Calculated properties

[GW (G₀W₀@r2SCAN)] InRhO3 [Pnma]: spectral weight of the quasiparticle peak at the VBM = 0.72, quasiparticle renormalization factor Z at the CBM = 0.79
[r2SCAN+rVV10] Nd2O2Se(01-11)/LaOF(100) junction, coincidence cell 3: separation work = 1.09 J/m², shortest film–substrate distance = 2.33 Å, interface dipole Δ = 1.64 eV
[r2SCAN] Sc5PdAg4 [P4/mmm]: modulus of rigidity = 34.9 GPa, elastic modulus = 93.1 GPa, lateral contraction ratio ν = 0.34, crystallographic density Dx = 6.50 g/cc, bulk modulus = 94.5 GPa, elastic anisotropy index Aᵁ = 0.38
[r2SCAN] La2TiIr4Ge3 [P-4m2]: Bader volume averaged over La sites = 20.3 Å³, Bader volume averaged over Ti sites = 10.7 Å³, Bader volume averaged over Ir sites = 22.8 Å³, Bader volume averaged over Ge sites = 15.2 Å³
[r2SCAN with spin–orbit coupling] TiNiGe [Pnma] (remark: The undoped crystal's own electrons and holes change the coefficient by 10 μV/K or more up to 10²¹ per cm³ at 300 K, up to 10²¹ at 600 K and up to 10²¹ at 900 K, and the second set's often at heavier doping and lower temperature too. Those values, of which some even have their sign reversed, hang on the overlap, and on giving electrons and holes the same relaxation time. HSE06 gives these bands no gap): undoped thermopower S at 300 K with relaxation time inversely proportional to the DOS = -24 μV K⁻¹, undoped thermopower S at 600 K with relaxation time inversely proportional to the DOS = -25 μV K⁻¹, undoped thermopower S at 900 K with relaxation time inversely proportional to the DOS = -23 μV K⁻¹
[r2SCAN] La3Mg3Ir2Au [P-62m]: average Bader charge of La = 1.32 e, average Bader charge of Mg = 1.38 e, average Bader charge of Ir = -2.51 e, average Bader charge of Au = -3.08 e
[r2SCAN with HSE06 band edges] La3AgO6 [P2/m], interstitial Ag (Ag(i)) (remark: further charges may be stable): (+3/+2) level relative to the valence band maximum = 0.80 eV, (+3/+2) level's depth below the conduction band minimum = 1.67 eV, (+2/+1) level relative to the valence band maximum = 1.23 eV, (+2/+1) level's depth below the conduction band minimum = 1.23 eV, (+1/0) level relative to the valence band maximum = 1.57 eV, donor ionization energy (+1/0) = 0.90 eV
[r2SCAN with HSE06's shift] amorphous Ge0.38As0.15Te0.23Se0.24 (remark: a learned potential made the glass): RI at 1550 nm = 3.831